With r2SCAN, we obtain for monoclinic Rb2VO2(AsO4) [P21] a bulk elastic modulus of 18 GPa.